Zn2TiO4(101) surface (space group #74), top layer a half layer of Zn, then Zn and 4 O, from the bulk band edges by HSE06 → VBM depth below vacuum 5.49 eV
ZnAlON(110) surface (space group #31) by r²SCAN → VBM depth below vacuum 5.67 eV
ZrMo2O8(110) surface (space group #15), top layer O, then a half layer of Mo, O, O, 2 O and MoO, from the bulk band edges by HSE06 → VBM depth below vacuum 10.65 eV
SrCl2·2H2O(100) surface (space group #15), top layer H, then Cl, from the bulk band edges by HSE06 → VBM depth below vacuum 7.43 eV
Ba2PdPH (space group P21/m), (100) surface, 13.0 Å film by LDA → VBM depth below vacuum 1.98 eV
Bi2(SeO3)2(SeO4) (space group #15), (110) slab, top layer O, then a half layer of O and Se, from the bulk band edges by r²SCAN → VBM depth below vacuum 7.31 eV
BaSb2O6(0001) surface (space group #162), top layer a half layer of Ba, then 3 O, from the bulk band edges by HSE06 → VBM depth below vacuum 5.61 eV
Ag2ZnSiSe4(010) surface (space group #7) by r²SCAN → VBM depth below vacuum 5.87 eV